DFT results

We ran PBE+D3(BJ) on ZrPtP2Cl2 in Pm and found that its unit cell volume (Z = 1) is 124.6 Å³ and its volume per atom is 20.77 Å³.
When Ti6Ga2Al in P63/mmc is calculated with r²SCAN, the unit cell volume (Z = 2) is 292.7 Å³.
We ran r²SCAN on Na2Pd2O3 in Imm2 and found that its unit cell volume (Z = 2) is 205.1 Å³.
We ran r²SCAN+rVV10 on LiZnSbO4 in I-4 and found that its unit cell volume (Z = 2) is 187.9 Å³ and its volume per atom is 13.42 Å³.
When SrLa2Ga6 in P6/mmm is calculated with r²SCAN, the unit cell volume is 220.2 Å³ and the number of atoms in the cell is 9.
When CePtNi3Pd in Imma is calculated with GGA-PBEsol, the unit cell volume is 359.6 Å³ and the number of formula units Z is 4.
We ran PET-OMat-S (machine-learned potential) on full-Heusler ScNi2In and found that its unit cell volume is 246.6 Å³ and its number of atoms in the cell is 16.
When C6H2Br2N2O in P212121 is calculated with PET-OMat-S+D3(BJ) (machine-learned potential) (remark: doubtful: it relaxed to a cell whose proportions differ from the given one's by over 8%), the unit cell volume is 737.3 Å³ and the number of formula units Z is 4.
When Co2NiPt in I4/mmm is calculated with GGA-PBEsol, the unit cell volume (Z = 2) is 93.51 Å³ and the volume per atom is 11.69 Å³.
We ran PBE+D3(BJ) on AsSc3SeTe5 in Cm and found that its unit cell volume (Z = 2) is 486.2 Å³.
We ran r²SCAN on Zr3C2N in P63/mmc and found that its unit cell volume (Z = 2) is 155.5 Å³.
When Y2AuP3 in P-6m2 is calculated with GGA-PBEsol, the unit cell volume (Z = 1) is 123.3 Å³.
We ran r²SCAN+rVV10 on CuAl2SbO6 in P63/mcm and found that its unit cell volume is 235.6 Å³ and its number of atoms in the cell is 20.
When Mg3Cd2ZnTe6 in P-4m2 is calculated with r²SCAN, the unit cell volume is 399.9 Å³ and the number of atoms in the cell is 12.
When Na4NpO5 in I4/m is calculated with r²SCAN, the unit cell volume is 257.2 Å³ and the number of formula units Z is 2.
We ran r²SCAN on NaCa3Hf4N8 in R-3m and found that its unit cell volume (hexagonal axes, Z = 3) is 621.1 Å³.
We ran rVV10 on PbP in C2/m and found that its unit cell volume is 669.4 Å³, its number of formula units Z is 12 and its volume per atom is 27.89 Å³.
We ran r²SCAN on HfNiSi in Pnma and found that its unit cell volume (Z = 4) is 173.0 Å³.
We ran rev-vdW-DF2 on PbSnCl4 in R-3m and found that its unit cell volume (hexagonal axes) is 540.5 Å³, its number of formula units Z is 3 and its volume per atom is 30.03 Å³.
We ran PET-OMat-S (machine-learned potential) on Cu2Sb-type MnAlGe in P4/nmm and found that its unit cell volume is 89.16 Å³ and its number of atoms in the cell is 6.
We ran r²SCAN+rVV10 on Ti3PtN in Cmcm and found that its unit cell volume is 271.4 Å³, its number of atoms in the cell is 20 and its volume per atom is 13.57 Å³.
We ran r²SCAN on Sr2SnTiO6 in P4/mmm and found that its unit cell volume is 127.4 Å³, its number of formula units Z is 1 and its volume per atom is 12.74 Å³.
We ran MACE-MPA-0 (machine-learned potential) on Pd3As2Se2 in C2/m and found that its unit cell volume is 551.0 Å³ and its number of atoms in the cell is 28.
When α-PbO2-type SnO2 in Pbcn is calculated with optB88-vdW, the unit cell volume is 147.0 Å³ and the number of formula units Z is 4.
When Hf5NbN6 in C2/m is calculated with MACE-MPA-0 (machine-learned potential), the unit cell volume is 277.7 Å³ and the number of formula units Z is 2.
We ran PET-OMAD-S (machine-learned potential) on Sr2In2Se5 in Ima2 and found that its unit cell volume (36 atoms) is 1044 Å³.
When monoclinic Ga2O3 is calculated with vdW-DF3-opt2, the unit cell volume (20 atoms) is 215.0 Å³.
When BaBiO2Cl in Cmcm is calculated with DFT-LDA, the unit cell volume is 408.5 Å³, the number of formula units Z is 4 and the volume per atom is 20.42 Å³.
We ran r²SCAN on Au2InAl2Sn in Cmc21 and found that its unit cell volume (Z = 4) is 484.1 Å³ and its volume per atom is 20.17 Å³.
We ran r²SCAN on Ca2PdGa12 in P4/mmm and found that its unit cell volume is 288.9 Å³ and its number of formula units Z is 1.
When Bi2SnBr2 in R-3m is calculated with HSE06+D3, the unit cell volume (hexagonal axes, 15 atoms) is 504.5 Å³ and the volume per atom is 33.63 Å³.
We ran DFT-LDA on Lu2SSe2 in Immm and found that its unit cell volume is 240.9 Å³ and its number of atoms in the cell is 10.